First-principles data

We ran LDA on AsRuO3 [R3m, no. 160] and found that its unit cell volume (hexagonal axes) is 187.0 Å³ and its number of formula units Z is 3.
When NaC3 [P-3m1, no. 164] is calculated with r2SCAN+rVV10, the unit cell volume is 122.4 Å³ and the number of formula units Z is 2.
When KNa2PO4 [I-42m] is calculated with MACE-MPA-0 (machine-learned potential), the unit cell volume is 234.1 Å³ and the number of atoms in the cell is 16.
When Ir5Co [P4/mmm, no. 123] is calculated with optPBE-vdW, the unit cell volume is 84.72 Å³ and the number of atoms in the cell is 6.
We ran r²SCAN on AuAlSe2 [R-3m] and found that its unit cell volume (hexagonal axes) is 274.9 Å³, its number of formula units Z is 3 and its volume per atom is 22.91 Å³.
When PbZnS2 [P3m1, no. 156] is calculated with PET-MAD-S 1.6 (machine-learned potential), the volume of the conventional unit cell (4 atoms) is 105.1 Å³ and the volume per atom is 26.28 Å³.
We ran SG4 on Ca3AlN3 [P4/mmm] and found that its cell volume (Z = 1) is 111.0 Å³ and its volume per atom is 15.85 Å³.
When K5PtAgO2 [P4/mmm, no. 123] is calculated with AM05, the cell volume is 255.8 Å³ and the number of formula units Z is 1.